DFT results

monoclinic LaCe2YP4 [P2/m]
functional: DFT-r2SCAN
energy above hull: 13 meV/atom
cohesive energy: 5.49 eV/atom
states at Fermi level: 0.76 per eV per atom
unenhanced Sommerfeld coefficient: 14.24 mJ/(mol K²)
density: 5.11 g/cm³

tetragonal Ca2NiPd3Sn4 [P-4m2]
functional: DFT-r2SCAN
energy above hull: 47 meV/atom
cohesive energy: 4.02 eV/atom
states at Fermi level: 0.47 per eV per atom
unenhanced Sommerfeld coefficient: 11.1 mJ/(mol K²)
density: 7.12 g/cm³
formation energy with spin-orbit coupling: -0.602 eV/atom

tetragonal Y5Ni2Zn [I4/mcm]
functional: DFT-r2SCAN
energy above hull: 26 meV/atom
cohesive energy: 4.19 eV/atom
states at Fermi level: 0.94 per eV per atom
unenhanced Sommerfeld coefficient: 17.84 mJ/(mol K²)
density: 5.49 g/cm³

monoclinic La2PdCu2 [C2/m]
functional: DFT-r2SCAN
energy above hull: 42 meV/atom
cohesive energy: 4.36 eV/atom
states at Fermi level: 0.58 per eV per atom
unenhanced Sommerfeld coefficient: 6.85 mJ/(mol K²)
density: 7.33 g/cm³

tetragonal Sr2ZnPtO6 [I4/m]
functional: DFT-r2SCAN
energy above hull: 34 meV/atom
cohesive energy: 4.58 eV/atom
states at Fermi level: 0.39 per eV per atom
unenhanced Sommerfeld coefficient: 9.3 mJ/(mol K²)
density: 7.12 g/cm³
formation energy with spin-orbit coupling: -1.823 eV/atom

HfFeIn5 [P4/mmm]
functional: DFT-r2SCAN
energy above hull: 100 meV/atom
cohesive energy: 3.31 eV/atom
states at Fermi level: 0.41 per eV per atom
unenhanced Sommerfeld coefficient: 6.79 mJ/(mol K²)
density: 8.98 g/cm³
formation energy with spin-orbit coupling: -0.029 eV/atom

orthorhombic Co4Ni3 [Immm]
functional: DFT-r2SCAN
energy above hull: 23 meV/atom
cohesive energy: 4.70 eV/atom
states at Fermi level: 0.75 per eV per atom
unenhanced Sommerfeld coefficient: 12.32 mJ/(mol K²)
density: 9.18 g/cm³

rhombohedral SrCa2Pd9 [R-3m]
functional: DFT-r2SCAN
energy above hull: 0.0 meV/atom
cohesive energy: 4.15 eV/atom
states at Fermi level: 0.75 per eV per atom
unenhanced Sommerfeld coefficient: 21.2 mJ/(mol K²)
density: 8.37 g/cm³

Pt2NiAl [Cmmm]
functional: DFT-r2SCAN
energy above hull: 45 meV/atom
cohesive energy: 5.57 eV/atom
states at Fermi level: 0.56 per eV per atom
unenhanced Sommerfeld coefficient: 5.32 mJ/(mol K²)
density: 14.55 g/cm³
formation energy with spin-orbit coupling: -0.646 eV/atom

orthorhombic NbCoGe [Pnma]
functional: DFT-r2SCAN
energy above hull: 93 meV/atom
cohesive energy: 5.43 eV/atom
states at Fermi level: 0.32 per eV per atom
unenhanced Sommerfeld coefficient: 2.28 mJ/(mol K²)
density: 8.89 g/cm³

rhombohedral PtSiBi [R-3m]
functional: r²SCAN+rVV10
energy above hull: 59 meV/atom
cohesive energy: 4.89 eV/atom
states at Fermi level: 0.31 per eV per atom
unenhanced Sommerfeld coefficient: 2.19 mJ/(mol K²)
density: 11.16 g/cm³
formation energy with spin-orbit coupling: -0.377 eV/atom

HfCoIn [P-62m]
functional: DFT-r2SCAN
energy above hull: 81 meV/atom
cohesive energy: 4.75 eV/atom
states at Fermi level: 0.69 per eV per atom
unenhanced Sommerfeld coefficient: 4.92 mJ/(mol K²)
density: 11.28 g/cm³
formation energy with spin-orbit coupling: -0.257 eV/atom

Hf2Cr4Si5 [Ibam]
functional: DFT-r2SCAN
energy above hull: 0.0 meV/atom
cohesive energy: 5.02 eV/atom
states at Fermi level: 0.46 per eV per atom
unenhanced Sommerfeld coefficient: 11.8 mJ/(mol K²)
density: 7.77 g/cm³
formation energy with spin-orbit coupling: -0.473 eV/atom

tetragonal MnNi15As4 [P4/mmm]
functional: DFT-r2SCAN
energy above hull: 54 meV/atom
cohesive energy: 4.36 eV/atom
states at Fermi level: 0.78 per eV per atom
unenhanced Sommerfeld coefficient: 36.6 mJ/(mol K²)
density: 9.10 g/cm³

orthorhombic Rh2CrSi [Cmcm]
functional: DFT-r2SCAN
energy above hull: 11 meV/atom
cohesive energy: 5.33 eV/atom
states at Fermi level: 0.45 per eV per atom
unenhanced Sommerfeld coefficient: 4.24 mJ/(mol K²)
density: 8.88 g/cm³

rhombohedral CrTi3S8 [R-3m]
functional: r²SCAN+rVV10
energy above hull: 56 meV/atom
cohesive energy: 4.90 eV/atom
states at Fermi level: 0.32 per eV per atom
unenhanced Sommerfeld coefficient: 9.0 mJ/(mol K²)
density: 3.23 g/cm³

cubic YScNiCu [F-43m]
functional: DFT-r2SCAN
energy above hull: 70 meV/atom
cohesive energy: 4.46 eV/atom
states at Fermi level: 0.72 per eV per atom
unenhanced Sommerfeld coefficient: 6.84 mJ/(mol K²)
density: 5.87 g/cm³

SrMoO2N [P4/mmm]
functional: DFT-r2SCAN
energy above hull: 83 meV/atom
cohesive energy: 5.63 eV/atom
states at Fermi level: 0.22 per eV per atom
unenhanced Sommerfeld coefficient: 2.55 mJ/(mol K²)
density: 6.12 g/cm³

MoNi2Ir [Pnma]
functional: DFT-r2SCAN
energy above hull: 0.0 meV/atom
cohesive energy: 5.69 eV/atom
states at Fermi level: 0.69 per eV per atom
unenhanced Sommerfeld coefficient: 6.56 mJ/(mol K²)
density: 13.36 g/cm³
formation energy with spin-orbit coupling: -0.177 eV/atom

TiWAs4 [Cm]
functional: DFT-r2SCAN
energy above hull: 0.0 meV/atom
cohesive energy: 4.45 eV/atom
states at Fermi level: 0.05 per eV per atom
unenhanced Sommerfeld coefficient: 0.78 mJ/(mol K²)
density: 8.52 g/cm³
formation energy with spin-orbit coupling: -0.421 eV/atom

orthorhombic BaPd3Al5 [Cmcm]
functional: DFT-r2SCAN
energy above hull: 22 meV/atom
cohesive energy: 4.30 eV/atom
states at Fermi level: 0.41 per eV per atom
unenhanced Sommerfeld coefficient: 8.73 mJ/(mol K²)
density: 5.62 g/cm³

triclinic RbAg2MnBr6 [P1]
functional: r²SCAN+U+rVV10
energy above hull: 67 meV/atom
states at Fermi level: 0.30 per eV per atom
unenhanced Sommerfeld coefficient: 7.2 mJ/(mol K²)
density: 4.67 g/cm³

rhombohedral Ti2Ni2Zn3 [R-3m]
functional: DFT-r2SCAN
energy above hull: 54 meV/atom
cohesive energy: 3.60 eV/atom
states at Fermi level: 0.34 per eV per atom
unenhanced Sommerfeld coefficient: 5.60 mJ/(mol K²)
density: 7.06 g/cm³

Sc3Pd2Cu [P-3m1]
functional: DFT-r2SCAN
energy above hull: 2 meV/atom
cohesive energy: 4.72 eV/atom
states at Fermi level: 0.67 per eV per atom
unenhanced Sommerfeld coefficient: 9.54 mJ/(mol K²)
density: 6.47 g/cm³